Computed values

According to r²SCAN+rVV10, La7GaBi2N2 in I4/mmm has an interband ε_2 at 0.5 eV of 39, an interband ε_2 at 0.75 eV of 25, an interband ε_2 at 1 eV of 21, an interband ε_2 at 1.25 eV of 18, an interband ε_2 at 1.5 eV of 15 and an interband ε_2 at 2 eV of 9.2.

According to r²SCAN+rVV10, cubic Ir(110) deposited on monoclinic PbTi₃O₇(100) (remark: this method failed a lab check: work of separation) has an interface separation energy of 1.30 J/m^2.

According to HSE, NTb in Fm-3m has an intrinsic thermopower at 600 K of -260 μV K⁻¹ and an intrinsic thermopower at 900 K of -177 μV K⁻¹.

According to HSE06+D3(BJ), SeTe₂ in P6₃mc has a calculated energy band gap of 0.78 eV.

At the r²SCAN level, Al₂La₃Si₄ in C2/m shows an ω_p of 3.28 eV, a √⟨v_F²⟩ of 4.60 ×10⁵ m/s, a resistivity–mean free path product (ρλ) of 22.5 ×10⁻¹⁶ Ω m², a lowest free-carrier plasma energy of 2.94 eV, an ω_p,max of 3.50 eV and an electrical resistivity times electron mean free path (ρ·λ) for transport along the best axis of 19.4 ×10⁻¹⁶ Ω m².

At the PBEsol+D3 level, Cu₂HgSe₂SiTe₂ in Aem2 (remark: doubtful: the gap is so narrow that the bands may be crossed or inverted) shows a calculated energy band gap of 0.10 eV.

At the r²SCAN+rVV10 level, Ba2Rh2Zn in R-3m shows a d_NN(Rh–Zn) of 2.60 angstrom and a d_NN(Ba–Rh) of 2.75 angstrom.

According to r²SCAN, ordered K₀.₅Na₁.₅SeO₃ in P-3 has an EFG V_zz (O) of 13.7 ×10²¹ V/m², an O-site field-gradient asymmetry parameter of 0.05, a magnitude of the O quadrupole coupling constant of 8.48 MHz and a highest-frequency O NQR line of 2.54 MHz.

At the PBE0 level, YTlSnI6 in P312 shows a calculated min. direct gap of 4.213 eV.

At the r²SCAN+rVV10 level, GeHgSe in C2/m shows an EFG V_zz (Ge) of -6.47 ×10²¹ V/m², a Ge-site field-gradient asymmetry parameter of 0.63, a magnitude of the Ge quadrupole coupling constant of 30.7 MHz, a highest-frequency Ge NQR line of 4.94 MHz, an EFG V_zz (Se) of -3.50 ×10²¹ V/m² and a Se-site field-gradient asymmetry parameter of 0.01.

At the HSEsol level, GeTiV in I4/mmm shows a calculated energy band gap of 0.00 eV.

According to r²SCAN + SOC, holes in NbO₈RhSr₄ in Cmmm has a thermopower at 300 K for a doping level of 1e+18 cm⁻³ of 650 μV K⁻¹, a thermopower at 300 K for a doping level of 1e+19 cm⁻³ of 452 μV K⁻¹, a thermopower at 300 K for a doping level of 1e+20 cm⁻³ of 255 μV K⁻¹ and a thermopower at 300 K for a doping level of 1e+21 cm⁻³ of 84 μV K⁻¹.